First-principles data

Task: estimate the r2SCAN meta-GGA result for NbErO4 (C2/c, no. 15).
Answer: phonon entropy S_ph(50 K) 7.2 J/(mol K), phonon entropy S_ph(100 K) 29.4 J/(mol K), phonon entropy S_ph(200 K) 77.4 J/(mol K), phonon entropy S_ph(298 K) 118.2 J/(mol K), phonon entropy S_ph(600 K) 207.0 J/(mol K) and phonon entropy S_ph(1000 K) 279.6 J/(mol K)

Q: What does PBEsol, harmonic give for MgAl2SiN4 (Pmn21)?
A: The edge ratio ν_high/ν_low of the lowest-frequency vibrational band gap calculated with PBEsol (1 if no gap opens) is 1.02, the PBEsol zero-point energy is 96.0 meV/atom and the vibrational entropy at 298 K (PBEsol) is 87.2 J/(mol K).

Task: estimate the PET-OMAD-S (machine-learned potential) result for Cu4SrBaO4 (I-4m2, no. 119).
Answer: orientation-averaged linear thermal expansion coefficient α_L(300 K) 17.38 ppm/K, α_⊥c(300 K) 57.51 ppm/K, linear thermal expansion coefficient parallel to the c axis at 300 K -62.88 ppm/K, Grüneisen parameter at 300 K 1.592, C_P(T = 300 K) 219.5 J/(mol K) and S at 298.15 K 319.1 J/(mol K)

Q: What does r2SCAN+U give for CrAgOF4 (P-1, no. 2)?
A: The energy above the hull (EAH) is 131 meV/atom, the DOS(E_F) is 0.32 per eV per atom, the Sommerfeld parameter γ from the bare DOS at E_F is 5.18 mJ/(mol K²) and the crystal density is 4.67 g/cm³.

Q: What does r2SCAN meta-GGA give for GaMg3Ba (P21/m, no. 11)?
A: The energy above the hull (EAH) is 40 meV/atom, the energy of cohesion is 2.20 eV atom⁻¹, the DOS(E_F) is 0.54 per eV per atom, the Sommerfeld parameter γ from the bare DOS at E_F is 6.35 mJ/(mol K²) and the crystal density is 3.35 g/cm³.

Task: estimate the PBEsol+DMFT result for NbTiSr2O6 (I4/m, no. 87) (constrained to the Sr2AlNbO6 lattice).
Answer: electronic specific-heat coefficient γ 7.25 mJ/(mol K²)

Task: estimate the r2SCAN+rVV10 result for Np3Tl4NaS8 (R-3m, no. 166).
Answer: energy above the hull (EAH) 38 meV/atom, energy of cohesion 4.46 eV atom⁻¹, DOS(E_F) 0.34 per eV per atom, Sommerfeld parameter γ from the bare DOS at E_F 12.8 mJ/(mol K²), crystal density 7.15 g/cm³ and formation enthalpy with spin-orbit coupling -1.291 eV atom⁻¹

Task: estimate the r2SCAN meta-GGA result for Au2Ag2Pd (P-1, no. 2).
Answer: energy above the hull (EAH) 17 meV/atom, energy of cohesion 3.43 eV atom⁻¹, DOS(E_F) 0.27 per eV per atom, Sommerfeld parameter γ from the bare DOS at E_F 3.20 mJ/(mol K²), crystal density 14.09 g/cm³ and formation enthalpy with spin-orbit coupling -0.095 eV atom⁻¹

Task: estimate the r2SCAN meta-GGA result for AgPt2Mg (I4/mmm, no. 139).
Answer: energy above the hull (EAH) 74 meV/atom, energy of cohesion 4.45 eV atom⁻¹, DOS(E_F) 0.34 per eV per atom, Sommerfeld parameter γ from the bare DOS at E_F 3.16 mJ/(mol K²), crystal density 13.67 g/cm³ and formation enthalpy with spin-orbit coupling -0.436 eV atom⁻¹

Task: estimate the r2SCAN meta-GGA result for RhMgSc (I4mm, no. 107).
Answer: energy above the hull (EAH) 100 meV/atom, energy of cohesion 4.34 eV atom⁻¹, DOS(E_F) 0.20 per eV per atom, Sommerfeld parameter γ from the bare DOS at E_F 1.38 mJ/(mol K²) and crystal density 5.17 g/cm³

Task: estimate the PBEsol+DMFT result for a (001)-oriented surface of IrNb8 (Fmmm, no. 69) (film 13.7 angstroms in thickness).
Answer: electronic specific-heat coefficient γ 18.693 mJ/(mol K²)

Q: What does r2SCAN, quasi-harmonic to first order, at constant pressure, with the electrons' part, if any give for AgLaO2 (R-3m, no. 166)?
A: The r2SCAN isobaric heat capacity at 300 K is 86.4 J/(mol K).

Q: What does PBEsol+DMFT give for GaMn3Hf2 (R-3m, no. 166) (under 20 GPa pressure)?
A: The electronic specific-heat coefficient γ is 17.466 mJ/(mol K²).

Q: What does r2SCAN meta-GGA give for Na3Pu3TaS8 (R-3m)?
A: The energy above the hull (EAH) is 53 meV/atom, the energy of cohesion is 4.72 eV atom⁻¹, the DOS(E_F) is 0.48 per eV per atom, the Sommerfeld parameter γ from the bare DOS at E_F is 17.1 mJ/(mol K²), the crystal density is 5.65 g/cm³ and the formation enthalpy with spin-orbit coupling is -1.729 eV atom⁻¹.

Q: What does r2SCAN+rVV10 give for Bi3In8 (C2/m, no. 12)?
A: The energy above the hull (EAH) is 60 meV/atom, the energy of cohesion is 2.58 eV atom⁻¹, the DOS(E_F) is 0.47 per eV per atom, the Sommerfeld parameter γ from the bare DOS at E_F is 12.2 mJ/(mol K²), the crystal density is 8.38 g/cm³ and the formation enthalpy with spin-orbit coupling is 0.040 eV atom⁻¹.

Q: What does r2SCAN meta-GGA give for GaZnScGe (Pmmm, no. 47)?
A: The energy above the hull (EAH) is 54 meV/atom, the energy of cohesion is 3.49 eV atom⁻¹, the DOS(E_F) is 0.40 per eV per atom, the Sommerfeld parameter γ from the bare DOS at E_F is 3.80 mJ/(mol K²) and the crystal density is 6.24 g/cm³.

Q: What does PET-OMAD-S (machine-learned potential) give for MgCd2S3 (Immm)?
A: The lowest zone-centre optic mode frequency (negative when imaginary) is 74.78 cm^-1, the orientation-averaged linear thermal expansion coefficient α_L(300 K) is 19.08 ppm/K, the Grüneisen parameter at 300 K is 2.200, the C_P(T = 300 K) is 146.40 J/(mol K) and the S at 298.15 K is 208.38 J/(mol K).

Task: estimate the r2SCAN+rVV10 result for InAuTe2 (P-4m2, no. 115).
Answer: energy above the hull (EAH) 46 meV/atom, energy of cohesion 3.10 eV atom⁻¹, DOS(E_F) 0.008 per eV per atom, Sommerfeld parameter γ from the bare DOS at E_F 0.076 mJ/(mol K²), crystal density 7.18 g/cm³ and formation enthalpy with spin-orbit coupling -0.226 eV atom⁻¹

Task: estimate the r2SCAN meta-GGA result for Ba4Sr4Ca3 (C2/m).
Answer: energy above the hull (EAH) 16 meV/atom, energy of cohesion 1.96 eV atom⁻¹, DOS(E_F) 0.70 per eV per atom, Sommerfeld parameter γ from the bare DOS at E_F 18.0 mJ/(mol K²) and crystal density 2.74 g/cm³

Q: What does r2SCAN meta-GGA give for Cu6Pd2Ge (C2/m, no. 12)?
A: The energy above the hull (EAH) is 104 meV/atom, the energy of cohesion is 4.01 eV atom⁻¹, the DOS(E_F) is 0.30 per eV per atom, the Sommerfeld parameter γ from the bare DOS at E_F is 6.39 mJ/(mol K²) and the crystal density is 9.46 g/cm³.

Task: estimate the PBEsol+DMFT result for ZrNi2In (P63/mmc).
Answer: electronic specific-heat coefficient γ 7.216 mJ/(mol K²)

Task: estimate the PBEsol+DMFT result for a (100)-oriented surface of AgNbHf (P4/nmm, no. 129) (film 5.1 angstroms in thickness).
Answer: electronic specific-heat coefficient γ 8.901 mJ/(mol K²)

Q: What does r2SCAN meta-GGA give for CuN2O6 (Pmn21, no. 31)?
A: The phonon entropy S_ph(50 K) is 21.6 J/(mol K), the phonon entropy S_ph(100 K) is 60.3 J/(mol K), the phonon entropy S_ph(200 K) is 126.0 J/(mol K), the phonon entropy S_ph(298 K) is 175.5 J/(mol K), the phonon entropy S_ph(600 K) is 288.9 J/(mol K) and the phonon entropy S_ph(1000 K) is 388.8 J/(mol K).

Q: What does r2SCAN meta-GGA give for SnCuMg2 (P21/m, no. 11)?
A: The energy above the hull (EAH) is 114 meV/atom, the energy of cohesion is 2.74 eV atom⁻¹, the DOS(E_F) is 0.27 per eV per atom, the Sommerfeld parameter γ from the bare DOS at E_F is 2.60 mJ/(mol K²), the crystal density is 4.90 g/cm³ and the formation enthalpy with spin-orbit coupling is -0.096 eV atom⁻¹.